{"formula": "PdWS2Se2", "sg": "P-3m1", "xc": "r2SCAN+rVV10", "density [g/cm³]": 7.176, "mean distance to the nearest neighbour [Å]": 2.465, "lattice constant a [Å]": 3.434, "lattice constant c [Å]": 11.61, "mean distance from the Pd site to its 6 nearest neighbours [Å]": 2.373}
{"formula": "Tm2CBrCl", "sg": "P3m1", "xc": "r2SCAN+rVV10", "remark": "4f levels left out", "energy above hull [meV/atom]": 2, "density [g/cm³]": 7.18}
{"formula": "C15H13N5O", "sg": "P-1", "xc": "r2SCAN+rVV10 shifted to the HSE06 gap", "onset of direct absorption at 1 per μm [eV]": 4.90, "calculated onset above band gap [eV]": 0.04, "onset of direct absorption at 10 per μm [eV]": 4.97, "direct absorption at 589 nm [per μm]": 0.00, "efficiency of an ideal solar cell 0.5 μm thick by direct absorption [%]": 0.0}
{"formula": "Au2AgZn", "sg": "Cmmm", "xc": "DFT-PBEsol", "Poisson's ratio (Hill average)": 0.415, "longitudinal speed of sound in a polycrystal [km/s]": 3.470, "transverse speed of sound in a polycrystal [km/s]": 1.324, "elastic Debye temperature [K]": 176.8}